| crystal | space group | method | result |
|---|---|---|---|
| Ag1 Mg3 Pt2 Y3 | P-62m, No. 189 | DFT-r2SCAN | ⟨q_Bader⟩(Y) 1.63 e; ⟨q_Bader⟩(Mg) 1.36 e; ⟨q_Bader⟩(Pt) -2.97 e; ⟨q_Bader⟩(Ag) -3.01 e |
| Cr2 Ti1 W1 | Fm-3m, No. 225 | DFT-r2SCAN | ⟨q_Bader⟩(Ti) 1.22 e; ⟨q_Bader⟩(W) -0.99 e; ⟨q_Bader⟩(Cr) -0.11 e |
| Cl3 I1 Na4 | P2/c, No. 13 | r²SCAN+rVV10 | ⟨q_Bader⟩(Na) 0.88 e; ⟨q_Bader⟩(I) -0.83 e; ⟨q_Bader⟩(Cl) -0.89 e |
| Ba2 N2 O11 Ti6 | Cm, No. 8 | DFT-r2SCAN | ⟨q_Bader⟩(Ba) 1.64 e; ⟨q_Bader⟩(Ti) 2.26 e; ⟨q_Bader⟩(O) -1.26 e; ⟨q_Bader⟩(N) -1.53 e |
| Pu1 Sb1 Se4 Tl2 | P2/m, No. 10 | r²SCAN+rVV10 | ⟨q_Bader⟩(Tl) 0.55 e; ⟨q_Bader⟩(Pu) 1.70 e; ⟨q_Bader⟩(Sb) 1.04 e; ⟨q_Bader⟩(Se) -0.96 e |
| Ag9 Ge2 I1 O8 | C2/m, No. 12 | DFT-r2SCAN | ⟨q_Bader⟩(Ag) 0.57 e; ⟨q_Bader⟩(Ge) 2.41 e; ⟨q_Bader⟩(O) -1.19 e; ⟨q_Bader⟩(I) -0.47 e |
| K2 Li1 Np2 S6 | C2/m, No. 12 | r²SCAN+rVV10 | ⟨q_Bader⟩(K) 0.82 e; ⟨q_Bader⟩(Li) 0.91 e; ⟨q_Bader⟩(Np) 2.04 e; ⟨q_Bader⟩(S) -1.11 e |
| Cr2MnGa | Imm2 | DFT-r2SCAN | ⟨q_Bader⟩(Cr) 0.28 e; ⟨q_Bader⟩(Mn) 0.02 e; ⟨q_Bader⟩(Ga) -0.58 e |